First-principles data

## monoclinic Ba<sub>2</sub>SrTi<sub>3</sub>O<sub>9</sub> (Pm, No. 6)
MACE-MPA-0 (machine-learned potential) results
cell volume: 196.3 Å³
number of atoms in the cell: 15
volume per atom: 13.09 Å³

## FeCoNi2B2 (Fmm2)
SevenNet-0 (machine-learned potential) results
cell volume (Z = 4): 211.7 Å³
volume per atom: 8.822 Å³

## rhombohedral KBa<sub>2</sub>O<sub>6</sub>Br (R-3, No. 148)
HSE results
cell volume (hexagonal axes): 453.1 Å³
number of atoms in the cell: 30
volume per atom: 15.10 Å³

## cubic Cs<sub>2</sub>CuAsCl<sub>6</sub> (Fm-3m, No. 225)
HSE results
cell volume: 1067 Å³
number of atoms in the cell: 40

## BAl2N2As (P3m1)
PET-OMAD-S (machine-learned potential) results
cell volume (12 atoms): 140.3 Å³

## tetragonal InAl<sub>2</sub>P<sub>2</sub>As (I-4m2, No. 119)
GGA-PBEsol results
cell volume (Z = 2): 273.7 Å³

## monoclinic In<sub>5</sub>GaAs<sub>2</sub>N<sub>4</sub> (Cm, No. 8)
GGA-PBE results
cell volume: 454.5 Å³
number of atoms in the cell: 24

## FePtNi2N (P4/mmm)
LDA results
remark: not the ground state
cell volume (Z = 1): 52.24 Å³